First-principles data

Within HSE06 + spin-orbit coupling, monoclinic BiRuTe (bismuth ruthenium telluride) in P21/c is found to have a undoped Seebeck coefficient (600 K) of 116 μV/K and a undoped Seebeck coefficient (900 K) of 103 μV/K.

orthorhombic HfNb intermetallic in Imma was studied in r2SCAN, where its absorption of a small sphere in water (400 to 700 nm) equals 15 μm²/μm³ and its absorption of a small sphere in water (700 to 1350 nm) equals 4.3 μm²/μm³.

amorphous Si58Y35Al7 oxynitride with 30% N was studied in r2SCAN (remark: a learned potential made the glass), where its formation energy equals -2.630 eV/atom.

hexagonal Cs4Li2BiSb (cesium lithium bismuth antimonide) in P-6m2 was studied in HSE06, where its calculated band gap equals 1.01 eV.

Within r2SCAN, a (100) slab of rock-salt ThC (outermost layer ThC, subsurface ThC) is found to have a work function of 2.86 eV.

Within r2SCAN, a chemically disordered alloy of LaCu0.75Pt0.25Ge2 in Cmcm is found to have a volume of 20.4 Å³/atom.

tetragonal Hg3BeTe4 (mercury beryllium telluride) in I-42m was studied in r²SCAN+rVV10, where its mean phonon frequency (Hg) equals 60 cm-1, its mean phonon frequency (Be) equals 404 cm-1 and its mean phonon frequency (Te) equals 112 cm-1.

orthorhombic Eu2Pb intermetallic in Pnma was studied in r2SCAN, where its plasma frequency equals 0.80 eV, its rms Fermi velocity equals 2.84 ×10⁵ m/s, its resistivity times mean free path equals 225 ×10⁻¹⁶ Ω m², its lowest plasma frequency equals 0.70 eV, its highest plasma frequency equals 0.90 eV and its resistivity times mean free path along best axis equals 183 ×10⁻¹⁶ Ω m².

Within r2SCAN, tetragonal Zr2CoRu5B2 (zirconium cobalt ruthenium boride) in P4/mbm is found to have an electrons per atom (filled shells, Zr 4d) of 2.9, a band centre from the Fermi level (filled shells, Zr 4d) of -2.87 eV, an electrons per atom (filled shells, Co 3d) of 7.4, a band centre from the Fermi level (filled shells, Co 3d) of -3.42 eV, an electrons per atom (filled shells, Ru 4d) of 7.3 and a band centre from the Fermi level (filled shells, Ru 4d) of -2.76 eV.

Within HSE06 + spin-orbit coupling, n-type carriers in orthorhombic Ag2HgSiSe2S2 in Fmm2 is found to have a highest power factor over relaxation time (300 K) of 1.7 ×10¹⁰ W/(m K² s), a highest power factor over relaxation time (600 K) of 6.8 ×10¹⁰ W/(m K² s) and a highest power factor over relaxation time (900 K) of 17 ×10¹⁰ W/(m K² s).

Within r²SCAN+rVV10, hexagonal LiBaBi intermetallic in P63/mmc (at 300 K) is found to have a frequency below which heat is carried in 100 nm grains (50%) of 49 cm-1 and a frequency below which heat is carried in 100 nm grains (90%) of 73 cm-1.

Within r2SCAN, cubic TiMn intermetallic in Pm-3m is found to have a density of 6.15 g/cm³, an energy above competing phases of -21 meV/atom, a cohesive energy of 4.08 eV/atom and a states at Fermi level of 0.87 per eV per atom.